1. FrSr2Nb3O10 in P4/mmm: r²SCAN field gradient Vzz (Fr) 3.17 ×10²¹ V/m², field gradient's asymmetry (Fr) 0.00, field gradient Vzz (Sr) 1.65 ×10²¹ V/m², field gradient's asymmetry (Sr) 0.00, quadrupole coupling size (Sr) 12.1 MHz, highest NQR line (Sr) 2.02 MHz
2. Mg₃Si₄O₁₀(OH)₂ in P1̄: r2SCAN+rVV10 field gradient Vzz (H) 4.52 ×10²¹ V/m², field gradient's asymmetry (H) 0.00, quadrupole coupling size (H) 0.312 MHz, highest NQR line (H) 0.234 MHz
3. Na4SiSe4 in Pnma: r2SCAN+rVV10 field gradient Vzz (Si) 0.47 ×10²¹ V/m², field gradient's asymmetry (Si) 0.72
4. SrFe4Al8 in I4/mmm: r²SCAN field gradient Vzz (Sr) 5.56 ×10²¹ V/m², field gradient's asymmetry (Sr) 0.00, quadrupole coupling size (Sr) 41.0 MHz, highest NQR line (Sr) 6.83 MHz, field gradient Vzz (Fe) -3.79 ×10²¹ V/m², field gradient's asymmetry (Fe) 0.47